BaCdTiSe$_4$ in P2$_1$/m / GGA-PBEsol / cell volume (Z = 2) 385.6 Å³
Mn$_2$CrCo in Pmm2 / GGA-PBE / volume of the conventional unit cell (Z = 1) 43.08 Å³
Cu2ZnSnS4 in Pmn21 / MACE-MPA-0 (machine-learned potential) / unit cell volume 326.6 Å³ / number of atoms in the cell 16
Na5Nd4Ge4O16F in I-4 / r2SCAN meta-GGA / cell volume V (60 atoms) 825.6 Å³
DyRu2B in Pnma / r2SCAN meta-GGA / unit cell volume (Z = 4) 237.6 Å³ / volume per atom 14.85 Å³
LaPd in Fm$\bar{3}$m / GGA-PBE / unit cell volume 221.7 Å³ / number of formula units Z 4
Cu$_2$InGaO$_4$ in P$\bar{3}$m1 / SevenNet-0 (machine-learned potential) / cell volume V (8 atoms) 102.3 Å³ / volume per atom 12.79 Å³
Na$_6$CSe in P$\bar{6}$m2 / PET-MAD-S 1.6 (machine-learned potential) / cell volume V (Z = 1) 178.1 Å³
FeNiAs in P4/nmm / r2SCAN meta-GGA / unit cell volume (6 atoms) 77.64 Å³ / volume per atom 12.94 Å³
LaUPt$_4$ in F$\bar{4}$3m / GGA-PBE / volume of the conventional unit cell (Z = 4) 471.4 Å³ / volume per atom 19.64 Å³
Ga$_5$InSb$_4$As$_2$ in P1 / r2SCAN meta-GGA / conventional cell volume 332.3 Å³ / number of formula units Z 1 / volume per atom 27.69 Å³
Ba2MnO4 in I4/mmm / r²SCAN+U / conventional cell volume 204.7 Å³ / number of formula units Z 2
Zr$_2$STe$_3$ in Cm / r²SCAN+D3(BJ) / unit-cell volume 351.3 Å³ / number of formula units Z 2
GdMg$_3$Tl$_4$ in P4/mmm / r2SCAN meta-GGA / unit cell volume (Z = 1) 197.6 Å³
LaInGe$_2$ in P$\bar{3}$m1 / r2SCAN meta-GGA / unit cell volume (8 atoms) 201.5 Å³
HfPd$_6$In$_5$ in Cmmm / r2SCAN meta-GGA / unit cell volume 421.0 Å³ / number of atoms in the cell 24 / volume per atom 17.54 Å³
MoP in I4$_1$md / GGA-PBEsol / cell volume V (Z = 4) 113.5 Å³
Zr4Os7Ge6 in Im-3m / r2SCAN meta-GGA / conventional cell volume 544.3 Å³ / number of formula units Z 2
ThCr2Si2-type BaPd$_2$As$_2$ in I4/mmm / r²SCAN0 / volume of the conventional unit cell 207.8 Å³ / number of formula units Z 2
Y$_3$AuZn$_2$ in P$\bar{3}$m1 / DFT-LDA / cell volume V 127.8 Å³ / number of atoms in the cell 6 / volume per atom 21.30 Å³
FePdNi$_2$ in R3m / r2SCAN meta-GGA / volume of the conventional unit cell (hexagonal axes, 12 atoms) 146.6 Å³
Cu$_2$Ga$_4$As$_2$SeS$_3$ in C2 / r2SCAN meta-GGA / unit cell volume 491.8 Å³ / number of formula units Z 2
LaCu$_2$Zn$_2$B in P4/mmm / r2SCAN meta-GGA / cell volume V (Z = 1) 94.68 Å³ / volume per atom 15.78 Å³
CoIrCl$_6$ in P1 / r²SCAN+U+rVV10 / unit cell volume (Z = 1) 177.7 Å³